r2SCAN with HSE06 band edges run on YSc3Se6 (space group P21/m), N on Se's site, site 2e at 0.45 0.25 0.11 finished: transition level above valence band (0/-1) = 0.03 eV, transition level below conduction band (0/-1) = 1.14 eV
r2SCAN+rVV10 with HSE06 band edges run on Rb2Sb2Se3S (space group P1), Te on Sb's site, site 1a at 0.57 0.44 0.99 finished: transition level above valence band (+1/-1) = 0.96 eV, transition level below conduction band (+1/-1) = 1.19 eV
r2SCAN with HSE06 band edges run on LaTmO₃ (space group Pnma, orthorhombic), H at an interstitial site (Hᵢ) (remark: further charges may be stable; 4f levels left out) finished: transition level above valence band (+1/-1) = 3.72 eV, transition level below conduction band (+1/-1) = 2.73 eV
r2SCAN meta-GGA run on rutile SnO₂, Nb-N pair (Nb_{Sn}–N_{O}) (remark: N_O–Nb_Sn(+6) may not be converged; the host may rearrange around N_O–Nb_Sn(+6)) finished: transition level above valence band (+6/+1) = -0.32 eV
HSE06 hybrid DFT run on MgB7 (space group Imma), interstitial H finished: transition level above valence band (+1/-1) = 1.93 eV, transition level below conduction band (+1/-1) = 0.23 eV
HSE06 hybrid DFT run on Li₃AlF₆ (space group Pna2₁, orthorhombic), Al interstitial (Alᵢ) finished: transition level above valence band (+3/+1) = 7.10 eV, transition level below conduction band (+3/+1) = 3.59 eV, transition level above valence band (+1/0) = 8.46 eV, transition level below conduction band (+1/0) = 2.23 eV
HSE06 hybrid DFT run on wurtzite-stannite Cu₂ZnSnS₄, substitutional Mg on the Cu site (Mg_{Cu}) (remark: further charges may be stable) finished: transition level above valence band (+1/0) = 1.20 eV, transition level below conduction band (+1/0) = 0.02 eV
HSE06 hybrid DFT run on Au2O3 (space group Fdd2), C on O's site, site 16b at 0.02 0.33 0.13 (remark: further charges may be stable) finished: transition level above valence band (0/-1) = 2.09 eV, transition level below conduction band (0/-1) = 0.43 eV
r2SCAN with HSE06 band edges run on Sr₂Al₆O₁₁ (space group Pnnm, orthorhombic), substitutional F on the O site (F_{O}), Wyckoff position 8h (0.18, 0.55, 0.16) (remark: further charges may be stable) finished: transition level above valence band (+1/-1) = 5.73 eV, transition level below conduction band (+1/-1) = 0.20 eV
r2SCAN with HSE06 band edges run on Ga₂S₃ (space group Imm2, orthorhombic), substitutional Zn on the Ga site (Zn_{Ga}) (remark: further charges may be stable) finished: transition level above valence band (0/-1) = 0.82 eV, transition level below conduction band (0/-1) = 1.76 eV
HSE06 hybrid DFT run on BaZn₂(PO₄)₂ (space group P2₁/c, monoclinic), substitutional N on the O site (N_{O}), Wyckoff position 4e at (0.23, 0.08, 0.8) finished: transition level above valence band (+1/0) = 0.97 eV, transition level below conduction band (+1/0) = 5.14 eV, transition level above valence band (0/-1) = 2.85 eV, transition level below conduction band (0/-1) = 3.26 eV
r2SCAN with HSE06 band edges run on CaMg2As2 (space group P-3m1), Mg vacancy finished: transition level above valence band (0/-1) = 0.03 eV, transition level below conduction band (0/-1) = 1.88 eV, transition level above valence band (-1/-2) = 0.11 eV, transition level below conduction band (-1/-2) = 1.80 eV
r2SCAN with HSE06 band edges run on LiMg₂RuH₇ (space group P6₃/mmc, hexagonal), Ru interstitial (Ruᵢ) finished: transition level above valence band (-3/-4) = 4.09 eV, transition level below conduction band (-3/-4) = 0.45 eV
HSE06 hybrid DFT run on Mg₂CdS₃ (space group Fdd2, orthorhombic), Cd-on-Mg antisite (Cd_{Mg}), site 8a: 0 0 0.5 finished: transition level above valence band (+2/0) = 0.04 eV, transition level below conduction band (+2/0) = 3.54 eV
HSE06 hybrid DFT run on alpha-Al2O3 (space group R-3c), C on Al's site next to Hf on Al's site (remark: C_Al–Hf_Al(-3) has rearranged away from the named sites; the host may rearrange around C_Al–Hf_Al(-3); C_Al–Hf_Al(-4) can rearrange into a lower defect; C_Al–Hf_Al(-4) has rearranged away from the named sites; the host may rearrange around C_Al–Hf_Al(-4); C_Al–Hf_Al(-4) may not be converged) finished: transition level above valence band (-3/-4) = 6.38 eV, transition level below conduction band (-3/-4) = 1.72 eV
r2SCAN+rVV10 with HSE06 band edges run on Sc₂GeTe₄ (space group C2/m, monoclinic), substitutional N on the Te site (N_{Te}), 4i site at (0.12, 0, 0.46) finished: transition level above valence band (0/-1) = 0.00 eV, transition level below conduction band (0/-1) = 0.80 eV
HSE06 hybrid DFT run on monoclinic ZrO2 (space group P21/c), Mg on Zr's site (remark: the host may rearrange around Mg_Zr(+1)) finished: transition level above valence band (+1/0) = 0.66 eV, transition level below conduction band (+1/0) = 4.55 eV
r2SCAN with HSE06 band edges run on Ag₂W₂O₇ (space group P-1, triclinic), H at an interstitial site (Hᵢ) finished: transition level above valence band (+1/-1) = 2.18 eV, transition level below conduction band (+1/-1) = 0.68 eV
r2SCAN meta-GGA run on 4H-SiC (space group P6₃mc, hexagonal), F-B pair (F_{C}–B_{Si}) finished: transition level above valence band (+2/0) = 1.35 eV
r2SCAN+rVV10 with HSE06 band edges run on Rb₂Se₂ (space group P-62m, hexagonal), substitutional O on the Se site (O_{Se}), Wyckoff position 2e at (0, 0, 0.3) finished: transition level above valence band (+1/0) = 0.60 eV, transition level below conduction band (+1/0) = 1.27 eV, transition level above valence band (0/-2) = 1.83 eV, transition level below conduction band (0/-2) = 0.04 eV
HSE06 hybrid DFT run on petedunnite (CaZnSi₂O₆), substitutional Al on the Zn site (Al_{Zn}) finished: transition level above valence band (+1/-1) = 5.61 eV, transition level below conduction band (+1/-1) = 0.56 eV
r2SCAN+rVV10 with HSE06 band edges run on tetragonal AgInSe₂, In interstitial (Inᵢ) (remark: further charges may be stable) finished: transition level above valence band (+1/0) = 0.92 eV, transition level below conduction band (+1/0) = 0.01 eV
r2SCAN with HSE06 band edges run on Ba4Sn3O10 (space group I4/mmm), Ba on Sn's site, site 2a at 0 0 0 finished: transition level above valence band (-1/-2) = 1.49 eV, transition level below conduction band (-1/-2) = 1.64 eV
HSE06 hybrid DFT run on baddeleyite-type HfO₂, Y-S pair (Y_{Hf}–S_{O}) (remark: the host may rearrange around S_O–Y_Hf(+5); S_O–Y_Hf(+5) may not be converged; a level of S_O–Y_Hf may be missing) finished: transition level above valence band (+5/+3) = 1.30 eV, transition level below conduction band (+5/+3) = 4.39 eV
DD-RSH-CAM run on double perovskite Sr₂SmSbO₆, substitutional N on the O site (N_{O}), Wyckoff position 4e at (0.27, 0.69, 0.04) (remark: further charges may be stable; 4f levels left out) finished: transition level above valence band (+3/+2) = 1.29 eV, transition level below conduction band (+3/+2) = 5.88 eV, transition level above valence band (+2/+1) = 2.53 eV, transition level below conduction band (+2/+1) = 4.63 eV, transition level above valence band (+1/0) = 2.74 eV, transition level below conduction band (+1/0) = 4.42 eV
r2SCAN+rVV10 with HSE06 band edges run on PdSeO₃ (space group P2₁/m, monoclinic), Pd interstitial (Pdᵢ) finished: transition level above valence band (+2/+1) = 0.04 eV, transition level below conduction band (+2/+1) = 2.80 eV, transition level above valence band (+1/0) = 1.15 eV, transition level below conduction band (+1/0) = 1.69 eV, transition level above valence band (0/-1) = 2.46 eV, transition level below conduction band (0/-1) = 0.38 eV
HSE06 hybrid DFT run on NaP (space group P212121), O on P's site, site 4a at 0.15 0.18 0.12 finished: transition level above valence band (+1/0) = 0.32 eV, transition level below conduction band (+1/0) = 1.23 eV, transition level above valence band (0/-1) = 0.74 eV, transition level below conduction band (0/-1) = 0.81 eV